Crystal & Space group & System & Method & Remark & Highest optical phonon frequency at Γ [cm^-1] \\
\hline
YTiAg4 & Cmmm & - & PET-OMat-S (machine-learned potential) & without LO-TO splitting & 186 \\
zirconium nitride (Zr$_2$N) & P-3m1 & - & HSE06 & without LO-TO splitting & 511 \\
C40 TaGe$_2$ & - & under 10 GPa pressure & r²SCAN & without LO-TO splitting & 272 \\
SrSiN$_2$ & I-42d & - & r²SCAN & without LO-TO splitting & 943 \\
In$_3$Al$_2$P$_2$Bi$_3$ & R3m & fixed In$_3$Al$_2$P$_2$Sb$_3$ cell & PBEsol & without LO-TO splitting & 324 \\
HoIn3 & Pm-3m & - & r²SCAN & without LO-TO splitting & 144 \\
scandium indium aluminum nitride (ScIn$_2$AlN$_4$) & R-3m & under 2 GPa pressure & PET-OMAD-S (machine-learned potential) & without LO-TO splitting & 645 \\
wurtzite-stannite Cu$_2$CdSiSe$_4$ & - & +2% [100] uniaxial strain, lateral dimensions fixed & PBEsol & without LO-TO splitting & 396 \\
titanium indium carbide (Ti$_2$InC) & P6$_3$/mmc & -2.25% [0001] uniaxial strain & HSE06 & without LO-TO splitting & 653 \\
Cu3Fe4O12Sm & Im-3 & - & r2SCAN+U & without LO-TO splitting & 602 \\
tin oxide (SnO) & Pmn2$_1$ & [100], [001] shear strain component = +3.6% & rev-vdW-DF2 & doubtful: it relaxed to a cell whose proportions differ from the given one's by over 8%; without LO-TO splitting & 440 \\
chalcopyrite AgAlTe$_2$ & - & - & HSE06 & without LO-TO splitting & 318 \\